Calculations on a (010)-oriented surface of HfCo6Ga5 intermetallic (space group Cmmm, No. 65) (thickness t = 6.1 Å) with PBEsol+DMFT yield an electronic specific heat coefficient of 70.15 mJ/(mol K²). With DFT-r2SCAN, we obtain for Ir5Sn6Bi intermetallic (space group I4mm, No. 107) an energy above the convex hull of 32 meV/atom, a cohesive energy of 5.00 eV/atom, a D(EF) of 0.14 per eV per atom, an unenhanced Sommerfeld coefficient γ of 4.0 mJ/(mol K²), a mass per unit volume of 12.82 g cm⁻³ and a SOC-corrected formation energy of -0.181 eV/atom. With DFT-r2SCAN, we obtain for Ho4IrIn intermetallic (space group F-43m, No. 216) (remark: 4f levels left out) an energy above the convex hull of 2 meV/atom, a D(EF) of 0.59 per eV per atom, an unenhanced Sommerfeld coefficient γ of 8.28 mJ/(mol K²), a mass per unit volume of 10.37 g cm⁻³ and a SOC-corrected formation energy of -0.705 eV/atom. With PBEsol+DMFT, we obtain for Ni2CuSn intermetallic (space group Amm2, No. 38) an electronic specific heat coefficient of 7.428 mJ/(mol K²). Calculations on SrCo2(PO4)2 (space group P-1, No. 2) with r²SCAN+U yield an isochoric molar heat capacity at 50 K of 46 J/(mol K), an isochoric molar heat capacity at 100 K of 104 J/(mol K), an isochoric molar heat capacity at 200 K of 177 J/(mol K), an isochoric molar heat capacity at 298 K of 221 J/(mol K), an isochoric molar heat capacity at 600 K of 285 J/(mol K) and an isochoric molar heat capacity at 1000 K of 308 J/(mol K). Calculations on TaCo4Rh intermetallic (space group F-43m, No. 216) with DFT-r2SCAN yield an energy above the convex hull of 24 meV/atom, a cohesive energy of 5.55 eV/atom, a D(EF) of 1.08 per eV per atom, an unenhanced Sommerfeld coefficient γ of 15.24 mJ/(mol K²), a mass per unit volume of 11.68 g cm⁻³ and a SOC-corrected formation energy of -0.169 eV/atom. Calculations on Pd4Cd3 intermetallic (space group R-3, No. 148) (using the Pd4In3 cell parameters) with PBEsol+DMFT yield an electronic specific heat coefficient of 6.839 mJ/(mol K²). Calculations on YCo2Si2 (yttrium cobalt silicide) (space group I4/mmm, No. 139) with DFT-r2SCAN yield an energy above the convex hull of 0.0 meV/atom, a cohesive energy of 5.34 eV/atom, a D(EF) of 0.42 per eV per atom, an unenhanced Sommerfeld coefficient γ of 5.00 mJ/(mol K²) and a mass per unit volume of 6.05 g cm⁻³. Calculations on SrCa2Zn6 intermetallic (space group P6/mmm, No. 191) with DFT-r2SCAN yield an energy above the convex hull of 29 meV/atom, a cohesive energy of 1.91 eV/atom, a D(EF) of 0.60 per eV per atom, an unenhanced Sommerfeld coefficient γ of 12.78 mJ/(mol K²) and a mass per unit volume of 4.56 g cm⁻³. With DFT-r2SCAN, we obtain for Na3Cd2ZrO6 (space group C2/m) an energy above the convex hull of 61 meV/atom, a cohesive energy of 4.30 eV/atom, a D(EF) of 0.30 per eV per atom, an unenhanced Sommerfeld coefficient γ of 8.5 mJ/(mol K²) and a mass per unit volume of 5.22 g cm⁻³. Calculations on BaHfAs2 (barium hafnium arsenide) (space group R-3m, No. 166) with r²SCAN+rVV10 yield an energy above the convex hull of 0.0 meV/atom, a cohesive energy of 5.05 eV/atom, a D(EF) of 0.12 per eV per atom, an unenhanced Sommerfeld coefficient γ of 1.16 mJ/(mol K²), a mass per unit volume of 7.36 g cm⁻³ and a SOC-corrected formation energy of -1.289 eV/atom. With PBEsol+DMFT, we obtain for Ta2NbAu intermetallic (space group P4/mmm, No. 123) an electronic specific heat coefficient of 7.948 mJ/(mol K²). With DFT-r2SCAN, we obtain for Sr5Ag2O8 (strontium silver oxide) (space group I4/mmm, No. 139) a 50 K vibrational entropy of 33 J/(mol K), a 100 K vibrational entropy of 111 J/(mol K), a 200 K vibrational entropy of 264 J/(mol K), a 298 K vibrational entropy of 382 J/(mol K), a 600 K vibrational entropy of 621 J/(mol K) and a 1000 K vibrational entropy of 807 J/(mol K). With DFT-r2SCAN, we obtain for NbRh5Ge (niobium rhodium germanide) (space group P4/mmm, No. 123) an energy above the convex hull of 46 meV/atom, a cohesive energy of 5.85 eV/atom, a D(EF) of 0.57 per eV per atom, an unenhanced Sommerfeld coefficient γ of 9.52 mJ/(mol K²) and a mass per unit volume of 10.82 g cm⁻³. Calculations on Mo2Co intermetallic (space group I4/mcm, No. 140) with DFT-r2SCAN yield an energy above the convex hull of 126 meV/atom, a cohesive energy of 5.20 eV/atom, a D(EF) of 0.91 per eV per atom, an unenhanced Sommerfeld coefficient γ of 6.42 mJ/(mol K²) and a mass per unit volume of 9.99 g cm⁻³. With PBEsol+DMFT, we obtain for RuAg2Cu3 intermetallic (space group P3m1, No. 156) an electronic specific heat coefficient of 14.370 mJ/(mol K²). With DFT-r2SCAN, we obtain for Mg2Au intermetallic (space group Pnma, No. 62) an energy above the convex hull of 0.0 meV/atom, a cohesive energy of 2.80 eV/atom, a D(EF) of 0.34 per eV per atom, an unenhanced Sommerfeld coefficient γ of 2.40 mJ/(mol K²), a mass per unit volume of 7.16 g cm⁻³ and a SOC-corrected formation energy of -0.529 eV/atom. With DFT-r2SCAN, we obtain for Sc3Zn2Al intermetallic (space group P4/mmm, No. 123) an energy above the convex hull of 0.0 meV/atom, a cohesive energy of 3.54 eV/atom, a D(EF) of 0.72 per eV per atom, an unenhanced Sommerfeld coefficient γ of 10.14 mJ/(mol K²) and a mass per unit volume of 4.32 g cm⁻³. Calculations on Ba3SrO4 (barium strontium oxide) (space group Cmmm, No. 65) with DFT-r2SCAN yield an isochoric molar heat capacity at 50 K of 64.0 J/(mol K), an isochoric molar heat capacity at 100 K of 126.4 J/(mol K), an isochoric molar heat capacity at 200 K of 172.0 J/(mol K), an isochoric molar heat capacity at 298 K of 185.6 J/(mol K), an isochoric molar heat capacity at 600 K of 196.0 J/(mol K) and an isochoric molar heat capacity at 1000 K of 198.4 J/(mol K). Calculations on LaNb8O14 (lanthanum niobium oxide) (space group Pbam, No. 55) with DFT-r2SCAN yield an energy above the convex hull of 14 meV/atom, a cohesive energy of 6.92 eV/atom, a D(EF) of 0.16 per eV per atom, an unenhanced Sommerfeld coefficient γ of 8.7 mJ/(mol K²) and a mass per unit volume of 6.51 g cm⁻³. With DFT-r2SCAN, we obtain for Sm3SbO7 (space group Cmcm, No. 63) a 50 K vibrational entropy of 21 J/(mol K), a 100 K vibrational entropy of 67 J/(mol K), a 200 K vibrational entropy of 162 J/(mol K), a 298 K vibrational entropy of 241 J/(mol K), a 600 K vibrational entropy of 409 J/(mol K) and a 1000 K vibrational entropy of 543 J/(mol K). With DFT-r2SCAN, we obtain for Y2Ni2GaAl intermetallic (space group Pm, No. 6) an energy above the convex hull of 20 meV/atom, a cohesive energy of 4.61 eV/atom, a D(EF) of 0.77 per eV per atom, an unenhanced Sommerfeld coefficient γ of 10.86 mJ/(mol K²) and a mass per unit volume of 6.08 g cm⁻³. With harmonic phonons (r²SCAN+U+rVV10, with PBEsol+U's Born charges), we obtain for molybdenum tetrafluoride (MoF4) (space group I4/m, No. 87) a ratio of upper to lower edge of the lowest phonon band gap (r2SCAN+U, 1 if no gap) of 1.25, a vibrational zero-point energy at the r2SCAN+U level of 55.5 meV/atom, a vibrational entropy at 298 K (r2SCAN+U) of 123.5 J/(mol K) and a r2SCAN+U harmonic constant-volume heat capacity at 298 K of 102.0 J/(mol K). With DFT-r2SCAN, we obtain for Fe2MnGa intermetallic (space group Immm, No. 71) an energy above the convex hull of 78 meV/atom, a cohesive energy of 3.91 eV/atom, a D(EF) of 0.60 per eV per atom, an unenhanced Sommerfeld coefficient γ of 5.64 mJ/(mol K²) and a mass per unit volume of 7.66 g cm⁻³.